[optB88-vdW] (001)-oriented Ge5Si surface (P21/m), 9.7-Å-thick slab passivated with hydrogen (remark: doubtful: it includes the strain energy of another functional's geometry): surface energy relative to the bulk and H2 molecules = 0.325 J/m²